formula & functional & remark & result \\
\hline
cubic BN(110) covered by hexagonal VB2(10-12) & r²SCAN+rVV10 & this method failed a lab check: work of separation & work of separation (WoS) 1.78 J/m² \\
F-43m CdTe(111)B on R-3c RhF3(0001) & r²SCAN+rVV10 & - & work of separation (WoS) 1.87 J/m²; d_min (film–substrate) 2.08 Å; interface dipole potential -2.18 eV \\
cubic Gd2O3(110) covered by cubic MgO(100) & r²SCAN+rVV10 & - & work of separation (WoS) 1.03 J/m²; d_min (film–substrate) 2.11 Å; interface dipole potential 0.352 eV \\
tetragonal NiSi3P4(102) covered by cubic YMg(110) & r²SCAN+rVV10 & this method failed a lab check: work of separation & work of separation (WoS) 2.71 J/m² \\
trigonal HfS2(0001) covered by rhombohedral MoB2(01-12) & r²SCAN+rVV10 & this method failed a lab check: work of separation & work of separation (WoS) 1.13 J/m² \\
cubic NbC(100) covered by cubic TbHg(110) & r²SCAN+rVV10 & - & work of separation (WoS) 2.21 J/m²; d_min (film–substrate) 2.42 Å; contact potential across the interface -0.07 eV \\
monoclinic Cu2SiS3(010) covered by orthorhombic NiSi(111) & r²SCAN+rVV10 & this method failed a lab check: work of separation & work of separation (WoS) 1.80 J/m² \\
Ir(111) on Pd2Si(0001) (Fe2P structure) & r²SCAN+rVV10 & - & interfacial cleavage energy 3.65 J/m²; min(W_sep, 2γ_metal) 3.65 J/m²; wetting angle θ 75 deg; equilibrium interfacial distance d0 1.71 Å \\
monoclinic ZrS3(001) covered by trigonal MgI2(0001) & r²SCAN+rVV10 & - & work of separation (WoS) 0.247 J/m²; d_min (film–substrate) 3.84 Å; interface dipole potential -0.0395 eV \\
Pnma LaLuO3(100) on P-4m2 AlInAs2(112) [zincblende (110)] & r²SCAN+rVV10 & - & work of separation (WoS) 1.65 J/m²; d_min (film–substrate) 1.77 Å; interface dipole potential -1.41 eV \\
I4/m Zr5Te4(110) on P63mc AlN(10-10) & r²SCAN+rVV10 & this method failed a lab check: work of separation & work of separation (WoS) 1.01 J/m² \\
film of Sc(0001) on AlN(11−20) & r²SCAN+rVV10 & this method failed its lab check & interfacial cleavage energy 2.72 J/m²; min(W_sep, 2γ_metal) 2.72 J/m²; wetting angle θ 35 deg \\